Calculated properties

Al1 N3 Nb4 in No. 194 was studied in r2SCAN meta-GGA, where its cell volume equals 199.6 Å³, its number of formula units Z equals 2 and its volume per atom equals 12.47 Å³.

Within r2SCAN meta-GGA, Hf3 Ir2 Os4 Sc3 in No. 164 is found to have a cell volume (Z = 1) of 201.2 Å³ and a volume per atom of 16.77 Å³.

Within PBE+U, Ag3 Ca5 Eu1 Si5 in No. 8 is found to have a cell volume (Z = 2) of 664.2 Å³.

Within r2SCAN meta-GGA, Mg6Ga10Al in P-31m is found to have a cell volume (Z = 1) of 319.4 Å³.

Within DFT (PBE), Ag3 Ga3 Ta2 in No. 115 is found to have a cell volume of 136.8 Å³ and a number of formula units Z of 1.

Within DFT (PBE), ZnHgTe2 in R3m is found to have a cell volume (hexagonal axes, 12 atoms) of 396.5 Å³.

Within DFT (PBEsol), B2 Ir2 Lu1 in No. 139 is found to have a cell volume of 127.4 Å³ and a number of formula units Z of 2.

rhombohedral K₂Sn₂O₃ in No. 166 was studied in r2SCAN meta-GGA, where its cell volume (hexagonal axes) equals 446.9 Å³, its number of atoms in the cell equals 21 and its volume per atom equals 21.28 Å³.

Within PET-OMat-S (machine-learned potential), Al1 Cd1 S1 Sb1 in No. 160 is found to have a cell volume (hexagonal axes, 12 atoms) of 337.5 Å³ and a volume per atom of 28.13 Å³.

Within r2SCAN meta-GGA, O4 Sb1 V1 in No. 15 is found to have a cell volume (24 atoms) of 318.0 Å³.

C1 Hf2 Sb1 in No. 194 was studied in r2SCAN meta-GGA, where its cell volume (Z = 2) equals 138.7 Å³.

Within r²SCAN+rVV10, Cs1 I3 Sc1 in No. 194 is found to have a cell volume (10 atoms) of 395.3 Å³.

Within EAM (force field), Au7 Cu1 Pd1 in No. 149 is found to have a cell volume of 145.8 Å³ and a number of atoms in the cell of 9.

Within r2SCAN meta-GGA, Hf1 Mo4 Zr1 in No. 216 is found to have a cell volume of 434.2 Å³, a number of formula units Z of 4 and a volume per atom of 18.09 Å³.

Within r2SCAN meta-GGA, W3Si5C8 in P3m1 is found to have a cell volume (Z = 1) of 181.3 Å³.

Within PET-OMat-S (machine-learned potential), Br4 Cl1 Cs2 Ge1 I1 in No. 107 is found to have a cell volume (18 atoms) of 704.5 Å³ and a volume per atom of 39.14 Å³.